Calculated properties

Calculations on a neutral Cu-on-Zr antisite defect (CuZr) in CuHfZr2 (P4/mmm) (32-atom cell) with HISS yield a density of states within about 0.4 eV of the Fermi level of 0.678 states/eV per atom.
With DFT-HSE06, we obtain for ottemannite S3Sn2 (Pnma) (carriers: electrons) a least vertical distance from the electrons' band to the next, near its edge, in HSE06 of 0.00 eV, a least vertical distance from the electrons' band to the next, near its edge, in HSE06, up to 5 eV of 0.00 eV and a limited density-of-states mass of the electrons in HSE06 of 1.60 mₑ.
With DFT-PBEsol, we obtain for C5Mo2Si2Ti (P3m1) a density of states within about 0.2 eV of the Fermi level of 0.360 states/eV per atom.
Calculations on Mn2N (Pnnm) with DFT-PBEsol (remark: without LO-TO splitting) yield a highest zone-center phonon frequency of 580 cm⁻¹.